DFT results

Formula & Symmetry & Method & Result \\
\hline
Mg2HgZnSe4 & P-4m2 & WC & unit cell volume 206.8 Å³; number of atoms in the cell 8 \\
rhenium ditelluride (ReTe$_2$) & P$\bar{1}$, triclinic & HSE06+D3 & cell volume (12 atoms) 282.7 Å³; volume per atom 23.56 Å³ \\
Li$_2$TlGaO$_4$ & I$\bar{4}$2m, tetragonal & r²SCAN & unit cell volume 190.1 Å³; number of atoms in the cell 16 \\
Pb2SnSiCl12 & C2 & optB88-vdW & volume of the conventional unit cell (32 atoms) 948.0 Å³ \\
MgZn$_2$Cd$_2$Te$_5$ & P1, triclinic & PET-OMat-S (machine-learned potential) & conventional cell volume 331.1 Å³; number of formula units Z 1 \\
WMo$_3$ & Cmme, orthorhombic & PBE & unit cell volume (16 atoms) 253.8 Å³ \\
fergusonite lanthanum niobate & C2/c, monoclinic & RPBE & unit cell volume 357.8 Å³; number of formula units Z 4 \\
purple plague (Al$_2$Au) & - & EAM (force field) & unit-cell volume 238.4 Å³; number of formula units Z 4 \\